First-principles data

Crystal & Symmetry & Method & Remark & Result \\
\hline
ScTe & P42/mcm & r2SCAN+rVV10 & - & net magnetisation 0.00 μB per formula unit \\
Li7Co3Mn2O12 & C2/m & DFT-r2SCAN & - & total spin moment 6.0 μB/formula unit \\
La2TiN3 & C2/c & DFT-r2SCAN & - & net magnetisation 0.00 μB per formula unit \\
Fe5PdPt6 & Immm & DFT-r2SCAN & another spin order may be lower & total magnetization per formula unit 18.85 Bohr magnetons \\
Sc2TeO6 & P321 & DFT-r2SCAN & - & magnetic moment 0.00 μB per formula unit \\
Sc15In16ZrS48 & P1 & HSE06+D3 & the magnetic order is undecided & magnetic moment per formula unit 1.00 μB \\
Cs2TlSbI6 & C2/m & r2SCAN+rVV10 & - & magnetic moment 0.00 μB/formula unit \\
CoBeB & Pnma & DFT-r2SCAN & the magnetic order is undecided & total spin moment 0.00 μB per formula unit \\
RbCuPdSe5 & P21/m & DFT-r2SCAN & - & total magnetic moment per formula unit 0.00 μB \\
MoCrMnAl & F-43m & DFT-r2SCAN & doubtful; another spin order may be lower & magnetic moment 2.03 μB per formula unit \\
Sc2HfSi & P42/n & DFT-r2SCAN & the magnetic order is undecided & magnetic moment 0.33 μB/formula unit \\
CrF3 & Im-3 & r2SCAN+U & - & net magnetisation 0.00 μB per formula unit \\